ordered Mg0.25Cd0.75Te in Amm2, #38 by MS-PBEl → volume per atom 35.3 A^3/atom
MgAs4 in P41212, As vacancy, site 8b at 0.02 0.9 0.13 by r²SCAN with HSE06 band edges (remark: further charges may be stable) → zero-phonon energy for hole capture at a centre of charge -1 0.85 eV, Franck-Condon shift dFC for capture of a hole by a center of charge -1 0.16 eV, avg. phonon energy (h⁺ capture at q = -1) 18 meV, Huang–Rhys factor (lower bound) for hole capture in the -1 charge state 8.9, classical barrier height Eb for nonradiative h⁺ capture at q = -1 0.72 eV, vertical emission energy for radiative hole capture by the -1 state 0.69 eV
NiPdPtAl in I-4m2, #119 by DFT-r2SCAN → Vzz at the Pd nucleus -2.50 ×10²¹ V/m²
ordered Hf0.5Zr0.5Si in Pmc2_1, #26 by DFT-r2SCAN → calculated band-gap energy (incl. SOC) 0.00 eV
PbSe0.257Po0.743 in Fm-3m, random alloy by r²SCAN+rVV10 → mean first-shell distance R for Pb–Se pairs 3.15 Å, mean first-shell distance R for Pb–Po pairs 3.30 Å
SrAu4ZnIn in I-4m2, #119 by DFT-r2SCAN → C_abs/V of a small sphere in water (400–700 nm) 18 μm²/μm³, C_abs/V of a small sphere in water (700–1350 nm) 4.3 μm²/μm³
silicon-tellurium glass (28 at.% Si and 72 at.% Te) by r²SCAN with HSE06's shift (remark: a learned potential made the glass) → real part of the refractive index at 1550 nm 2.948
Rb3Ti8N12 in P-3m1, #164 by DFT-r2SCAN → net magnetization 0.00 μB per atom